Calculated properties

- zinc-blende BeS (F-43m), +3% uniaxial strain along [111]: PBE wavenumber of the lowest-lying optical phonon at the Brillouin zone centre (negative if imaginary) 519.0 1/cm
- rhombohedral BiRbS2 (R-3m): PBEsol wavenumber of the lowest-lying optical phonon at the Brillouin zone centre (negative if imaginary) 53.57 1/cm, average κL at 300 K 1.841 W/mK, in-plane (⊥ c) lattice thermal conductivity at 300 K 2.015 W/mK, direction-averaged lattice contribution to the thermal conductivity at 300 K with every element isotopically pure 1.844 W/mK